Calculations on Mn6TeO12 in No. 148 with DFT-r2SCAN yield an average volume per atom of 10 Å³/atom.

With DFT-r2SCAN, we obtain for In4BiSb3 in No. 215 (uniaxial strain ∥ [001]: +0.8%) a D_calc of 5.936 g cm⁻³, a ⟨dNN⟩ of 2.857 Å, a smallest first-neighbour distance of bismuth of 2.900 Å, a longest center-to-vertex distance in the Bi coordination polyhedron of 2.900 Å and a mean transverse strain ε_trans of -0.292 %.

With r²SCAN+rVV10, we obtain for P-6m2 WN(10-10) on C2/m As2Te3(100) (remark: this method failed a lab check: work of separation) an interfacial work of separation of 0.27 J m-2.

Calculations on the (010) surface of ScHf2NiIr2Al3 in No. 38 (a half-occupied layer of Al termination above Ir and, on the other side, a half-occupied layer of Al termination above ScNiAl) with DFT-r2SCAN yield an average surface formation energy of 2.09 J m-2 and a directionally averaged mean tensile surface stress f of 0.9 N/m.

Calculations on the (101) surface of CeNiGa in Pnma with RPBE yield a N adsorption energy (RPBE) of -1.31 eV.

With r²SCAN+U+rVV10, we obtain for InCrBr3 in No. 14 a net spin moment of 0.0 μ_B/atom.

With DFT-r2SCAN, we obtain for MnPd5Sn3 in No. 193 a Js of 0.31 T and a spin polarization at the Fermi level of -5 %.

With r²SCAN+U, we obtain for CsMo(SO4)2 in P-3 a molybdenum site moment of 1.80 Bohr magnetons.